Simulation summary

| Compound | Symmetry | Functional | Result |
|---|---|---|---|
| Al0.875In0.125P/Ga0.5625Al0.4375P on GaP(001) | - | HSE06+SOC | conduction band offset of Ga0.5625Al0.4375P with respect to Al0.875In0.125P 0.289 eV; valence band offset of Al0.875In0.125P with respect to Ga0.5625Al0.4375P -0.167 eV; calculated E_g(Al0.875In0.125P) 2.093 eV; calculated E_g(Ga0.5625Al0.4375P) 2.216 eV |
| BaP3 | C2/m | r2SCAN+SOC | r²SCAN bandgap including SOC 0.57 eV |
| Gd5In3 | I4/mcm | r²SCAN | D_calc 8.04 g/cm^3 |
| EuGe2VO7 | C2 | r2SCAN+U | saturation magnetization 0.67 T; spin polarization ratio at the Fermi level 100 % |
| Rb4As3 | Cmcm | r2SCAN+rVV10 | energy offset ΔE to the next same-spin valence band 0.02 eV |
| GeSi3C3Sn | Amm2 | HISS | atomic volume 13.7 Å3/atom |
| ScZrGe | I4/mmm | r²SCAN | ρλ along the worst axis 28.1 ×10⁻¹⁶ Ω m² |
| W2MoS6 | P3m1 | HSE06+SOC | intrinsic Seebeck coefficient along the a axis at 900 K -139 uV/K |